Computed values

MnTiVSe2S2 (Cm); r²SCAN shifted to the HSE06 gap; real part of the refractive index at 589 nm with the electric field 17° off the b axis 3.38; refractive index at 589 nm for light polarized at 18° to a 3.40; RI at 589 nm (close to the ab-plane normal) 3.91